First-principles data

formula; symmetry; case; theory; remark; result
Ti2CrGe2; P4/mbm; -; r²SCAN; -; "quadrupole coupling size (Cr) 5.29 MHz; highest NQR line (Cr) 2.64 MHz; field gradient Vzz (Ge) 7.46 ×10²¹ V/m²; field gradient's asymmetry (Ge) 0.27; quadrupole coupling size (Ge) 35.4 MHz; highest NQR line (Ge) 5.86 MHz"
MnScO3; P21/c; -; r2SCAN+U; -; "vibrational free energy (50 K) 68 meV/atom; vibrational free energy (100 K) 67 meV/atom; vibrational free energy (200 K) 59 meV/atom; vibrational free energy (298 K) 45 meV/atom; vibrational free energy (600 K) -35 meV/atom; vibrational free energy (1000 K) -197 meV/atom"
AgCuGa2Te2Se2; C2; Te vacancy; r2SCAN+rVV10 with HSE06 band edges; -; "unpaired electrons (charge +2) 0.00; unpaired electrons (charge 0) 0.00; unpaired electrons (charge -1) 1; unpaired electrons (charge -2) 0.00"
Ti4SnSb2; I-42d; -; r²SCAN; metallic, and in good metals electrons carry most of the heat; "bulk over shear modulus 1.19; longitudinal sound speed 4.84 km/s; transverse sound speed 3.05 km/s; mean sound speed 3.36 km/s; Debye temperature 370 K; minimum lattice thermal conductivity 0.83 W/(m K)"
LuIr3B2; P6/mmm; (0001) facet, outermost layer a half layer of Ir, subsurface LuB2; r²SCAN; -; work function 4.39 eV
Fe15Si; Pm-3m; -; r²SCAN; -; volume 11.6 Å³ per atom
FeCoSn3Si; C2; -; PET-OMat-S (machine-learned potential); -; "transverse speed of sound in a polycrystal 2.631 km/s; elastic Debye temperature 338.6 K"
InGaAl2N4; Amm2; -1% biaxial strain in the (001) plane; GGA-PBEsol; -; "energy relative to the unstrained cell 1.854 meV/atom; mean in-plane stress, positive in tension -2.336 GPa"
K4YAc3O8; R-3m; -; r2SCAN shifted to the HSE06 gap + SOC; -; "onset of direct absorption at 1 per μm 4.71 eV; calculated onset above band gap 0.55 eV; onset of direct absorption at 10 per μm 5.41 eV; direct absorption at 589 nm 0.00 per μm; efficiency of an ideal solar cell 0.5 μm thick by direct absorption 0.0 %"
K2Pb(OH)6; R-3; K vacancy; r2SCAN with HSE06 band edges; further charges may be stable; "zero phonon line (electron capture at charge 0) 2.25 eV; relaxation energy (electron capture at charge 0) 1.38 eV; mean phonon energy (electron capture at charge 0) 115 meV; classical barrier to nonradiative capture (electron capture at charge 0) 0.14 eV"
SrPd3P; C2/m; Cd_Pd defect (12-fold site), 1 of 18 replaced; GGA-PBEsol; -; density of states within about 0.4 eV of the Fermi level 0.387 states/eV per atom
Pd4CuIn; C2/m; -; r²SCAN; -; formation energy -0.32 eV per atom
Ga6NAs5; P3m1; -; PET-OMat-S (machine-learned potential); -; "elastic constant C44 32.44 GPa; Poisson's ratio (Hill average) 0.293; Vickers hardness (empirical estimate) 4.590 GPa; longitudinal speed of sound in a polycrystal 4.499 km/s; transverse speed of sound in a polycrystal 2.434 km/s; elastic Debye temperature 289.6 K"
Pd4S; P-421c; -; r2SCAN with the coupling to phonons; -; Sommerfeld coefficient γ in r2SCAN, with any correction for spin-orbit coupling 7.71 mJ/(mol K²)
Ba4Ga2O; P21/m; -; r2SCAN+SOC; -; density of states within about 0.4 eV of the Fermi level 0.710 states/eV per atom
WSeS on MoTeS; -; -; r2SCAN+rVV10 with HSE06 band edges; this method failed a lab check: barrier for holes; hole barrier from the lower sheet into the upper -0.312 eV
Sr4Te3Se; P2/c; temp. 300 K; r2SCAN+rVV10; -; "lattice thermal conductivity 5.4 W/(m K); isotopically pure lattice thermal conductivity 5.5 W/(m K); lattice thermal conductivity in 100 nm grains 3.6 W/(m K); lattice thermal diffusivity 4.7 mm²/s; isochoric heat capacity 1.15 MJ/(m³ K); heat capacity weighted anharmonic linewidth percent of frequency 1.0"
EuHfS3; Pnma; temp. 600 K; r²SCAN; -; "cubic forces at classical thermal displacements percent of harmonic 26; four phonon percent of heat carrying phonons scattering 21; tunnelling percent of conductivity 20"
C12H8CdN8; C2/c; -; r2SCAN+rVV10; -; "elastic constant (C11) 27.0 GPa; elastic constant (C12) 11.4 GPa; elastic constant (C13) 8.8 GPa; elastic constant (C22) 42.3 GPa; elastic constant (C23) 8.7 GPa; elastic constant (C33) 27.1 GPa"
C12H12HoNaO12; C2221; -; r2SCAN+rVV10 shifted to the HSE06 gap; -; "refractive index at long wavelengths 1.68; electronic permittivity 2.83; refractive index at 589 nm 1.72; birefringence at long wavelengths 0.205; birefringence at 589 nm 0.243; Abbe number 26"
AlTiSbO6; P42nm; (110) facet; r²SCAN; -; surface ionization energy 7.85 eV
AlTi4S8; R-3m; -; r²SCAN; -; resistivity times mean free path along worst axis 89.6 ×10⁻¹⁶ Ω m²
Ti2Ni3Bi3; P4/mmm; -; r2SCAN+rVV10; -; volume 19.8 Å³ per atom
BaSrTeBr2; P2/m; -; rVV10; -; "hole mass (harmonic mean over directions) 0.752 m_e; shear modulus (Hill average) 8.97 GPa; Young's modulus (Hill average) 23.37 GPa; highest zone-centre vibration of the computed cell 144.1 cm⁻¹; energy of mixing from Sr2TeBr2 and Ba2TeBr2 in the R-3m structure 3.213 meV/atom; Poisson's ratio (Hill average) 0.303"